r2SCAN+rVV10 gives orthorhombic Ru2O5 (#20) a calculated energy gap of 0.00 eV.

HSE06 hybrid DFT gives tetragonal Ba2HTeF (#119) a calculated energy gap of 2.69 eV.

HSE06 hybrid DFT gives monoclinic K2BaNpS4 (#10) a calculated energy gap of 2.20 eV.

r2SCAN+rVV10 predicts that trigonal RbTbGeBr6 (#149) (remark: 4f levels left out) has a calculated energy gap of 3.75 eV.

HSE06 hybrid DFT predicts that hexagonal AcAt3(0001) surface (#176) (9.8 Å thin film) has a calculated energy gap of 3.46 eV.

HISS+SOC gives rhombohedral In5As4Sb (#160) a calculated energy gap of 0.00 eV.

HSE06 hybrid DFT predicts that tetragonal NpOBr (#129) has a calculated energy gap of 2.66 eV.

HSE06 hybrid DFT gives trigonal KCaRhCl6 (#163) a calculated energy gap of 3.69 eV.

DFT (PBEsol) predicts that CsCl-type MgY has a calculated energy gap of 0.00 eV.

an optimally tuned hybrid with spin-orbit coupling predicts that rhombohedral CaLuAgTe3 (#160) has a calculated energy gap of 1.62 eV.

HSEsol predicts that K2HgSnTe4 (I-42m) has a calculated energy gap of 1.13 eV.

When Na3Sb (hexagonal, P63/mmc) is measured, the band gap is 1.1 eV (n-type photocathode). TPSSh gives hexagonal Na3Sb (P63/mmc) (at 8 GPa) a calculated energy gap of 1.75 eV.

r2SCAN meta-GGA predicts that rhombohedral Sr2Ca2Pd15 (#166) has a calculated energy gap of 0.00 eV.

HSE06 hybrid DFT gives InGaSnO5 (Pnma) a calculated energy gap of 3.36 eV.

HSE06 hybrid DFT gives tetragonal YAlN2 (#122) a calculated energy gap of 4.03 eV.

PBE0 predicts that MgY2SiO6 (R-3) has a calculated energy gap of 7.75 eV.